Calculated properties

r²SCAN+rVV10 run on CaCd₂ZnSe₄ [I4̄2m] finished: lattice thermal conductivity κ_a at 300 K from r2SCAN BTE calculations = 1.93 W m⁻¹ K⁻¹, BTE-calculated b-direction phonon thermal conductivity κ_ph at 300 K in r2SCAN = 1.93 W m⁻¹ K⁻¹, phonon thermal conductivity along the c axis at 300 K from r2SCAN Boltzmann transport calculations = 1.69 W m⁻¹ K⁻¹, Λ_50 at 300 K (phonon BTE, r2SCAN) = 17.2 nm, isotopically pure average lattice thermal conductivity at 300 K (r2SCAN, BTE) = 1.86 W m⁻¹ K⁻¹, fractional four-phonon contribution to the inverse lifetime of heat-carrying phonons at 300 K from Boltzmann transport theory at the r2SCAN level = 17.1 %
r2SCAN meta-GGA run on AgCuAl₂S₄ [I4̄2m] finished: lattice thermal conductivity κ_a at 300 K from r2SCAN BTE calculations = 4.16 W m⁻¹ K⁻¹, BTE-calculated b-direction phonon thermal conductivity κ_ph at 300 K in r2SCAN = 4.16 W m⁻¹ K⁻¹, phonon thermal conductivity along the c axis at 300 K from r2SCAN Boltzmann transport calculations = 1.99 W m⁻¹ K⁻¹, Λ_50 at 300 K (phonon BTE, r2SCAN) = 18.4 nm, isotopically pure average lattice thermal conductivity at 300 K (r2SCAN, BTE) = 3.45 W m⁻¹ K⁻¹, fractional four-phonon contribution to the inverse lifetime of heat-carrying phonons at 300 K from Boltzmann transport theory at the r2SCAN level = 18.9 %
r2SCAN meta-GGA run on CdIn2GeN4 [Pnma] finished: lattice thermal conductivity κ_a at 300 K from r2SCAN BTE calculations = 19.79 W m⁻¹ K⁻¹, BTE-calculated b-direction phonon thermal conductivity κ_ph at 300 K in r2SCAN = 25.62 W m⁻¹ K⁻¹, phonon thermal conductivity along the c axis at 300 K from r2SCAN Boltzmann transport calculations = 22.26 W m⁻¹ K⁻¹, Λ_50 at 300 K (phonon BTE, r2SCAN) = 282.2 nm, isotopically pure average lattice thermal conductivity at 300 K (r2SCAN, BTE) = 23.37 W m⁻¹ K⁻¹, fractional four-phonon contribution to the inverse lifetime of heat-carrying phonons at 300 K from Boltzmann transport theory at the r2SCAN level = 4.7 %
r2SCAN meta-GGA run on Cu₂GaBSe₄ [I4̄] finished: lattice thermal conductivity κ_a at 300 K from r2SCAN BTE calculations = 5.17 W m⁻¹ K⁻¹, BTE-calculated b-direction phonon thermal conductivity κ_ph at 300 K in r2SCAN = 5.17 W m⁻¹ K⁻¹, phonon thermal conductivity along the c axis at 300 K from r2SCAN Boltzmann transport calculations = 5.65 W m⁻¹ K⁻¹, Λ_50 at 300 K (phonon BTE, r2SCAN) = 117.0 nm, isotopically pure average lattice thermal conductivity at 300 K (r2SCAN, BTE) = 5.42 W m⁻¹ K⁻¹, fractional four-phonon contribution to the inverse lifetime of heat-carrying phonons at 300 K from Boltzmann transport theory at the r2SCAN level = 9.0 %